Computed values

Ti3ZrRu4 [Pmmm]; r2SCAN meta-GGA; formation energy -0.78 eV per atom
RhSF [P21/c]; r2SCAN meta-GGA; formation energy -1.13 eV per atom
ordered In0.25Ga0.5Al0.25As [C2/m]; MACE-MPA-0 (machine-learned potential); formation energy -0.05 eV per atom
MnSeO4 [R-3]; r²SCAN+U+rVV10; formation energy -1.18 eV per atom
ordered In0.5Ga1.5Al2NP3 [Cm]; r2SCAN meta-GGA; formation energy -0.40 eV per atom
CrB-type ScSi [Cmcm]; PBE0; formation energy -0.86 eV per atom
Ag2HgGeS2Se2 [Fmm2]; HSE06 hybrid DFT; formation energy -0.30 eV per atom
HfZr2ScGa4Sb4 [Imm2]; r2SCAN meta-GGA; formation energy -0.48 eV per atom
AgHf4N3 [R-3m]; r2SCAN meta-GGA; formation energy -1.42 eV per atom
intermetallic ScRuAl5 [P4/mmm]; r2SCAN meta-GGA; formation energy -0.56 eV per atom
In2SiPo [I-42d]; HSE06+D3; formation energy 0.02 eV per atom
CdIn2SnO6 (cadmium indium tin oxide) [R-3]; optB88-vdW (remark: doubtful: it includes the strain energy of another functional's geometry); formation energy -1.65 eV per atom
Mo2O5 (molybdenum oxide) [I-4]; r2SCAN meta-GGA; formation energy -2.08 eV per atom
Rh7Sn3 [C2/m]; GGA-PBEsol; formation energy -0.32 eV per atom
ZrFeSi2 (zirconium iron silicide) [Cmce]; r2SCAN meta-GGA; formation energy -0.61 eV per atom
intermetallic CaSn2Bi2 [R-3m]; r²SCAN+rVV10; formation energy -0.33 eV per atom